Computed values

Ag2CuSn (P4/mmm) by PBEsol => unit cell volume (Z = 1) 67.25 Å³
C<sub>2</sub>SbH<sub>6</sub>Cl (P2<sub>1</sub>/m, No. 11) by r2SCAN+rVV10 => unit cell volume 260.6 Å³, number of atoms in the cell 20
SiC (P-6m2) by r2SCAN+rVV10 => unit cell volume (Z = 2) 56.04 Å³
BaPd<sub>2</sub>Sb<sub>2</sub> (I4/mmm, No. 139) by r2SCAN+rVV10 => unit cell volume (Z = 2) 245.7 Å³
Na<sub>4</sub>AlZrSi<sub>2</sub>O<sub>8</sub>(PO<sub>4</sub>) (Cc, No. 9) by r²SCAN => unit cell volume (Z = 4) 1020 Å³
HfOI<sub>2</sub> (Cm, No. 8) by rVV10 => unit cell volume (8 atoms) 196.5 Å³
Hf<sub>2</sub>WAu (Cmmm, No. 65) by HISS => unit cell volume (8 atoms) 151.5 Å³
BiSb<sub>3</sub>Se<sub>3</sub>Te<sub>3</sub> (R3m, No. 160) by rev-vdW-DF2 => unit cell volume (hexagonal axes, 30 atoms) 933.6 Å³